Computed values

| Crystal | Symmetry | Case | Functional | ΔE_f(q = +2) with the Fermi energy at the VBM [eV] | ΔE_f(q = +1) with the Fermi energy at the VBM [eV] | ΔE_f(q = 0) with the Fermi energy at the VBM [eV] | ΔE_f(q = -1) with the Fermi energy at the VBM [eV] | ΔE_f(q = -2) with the Fermi energy at the VBM [eV] |
|---|---|---|---|---|---|---|---|---|
| Al2SrGeO6 | #15 | oxygen interstitial, in the growth that favours it most | r²SCAN with HSE06 band edges | 1.49 | 1.69 | 2.43 | 5.50 | 7.94 |